* tetragonal Ni2AuGa2 [P4/mbm]: r2SCAN cell volume 132.9 Å³, number of atoms in the cell 10
* tetragonal WO2 [I41/amd]: PBEsol cell volume 128.5 Å³, number of formula units Z 4
* Fe4Co3Pd [P4/mmm]: MACE-MPA-0 (machine-learned potential) cell volume (8 atoms) 98.34 Å³
* MgNa2SnS4 [P-42m]: PBEsol cell volume 206.0 Å³, number of formula units Z 1, volume per atom 25.75 Å³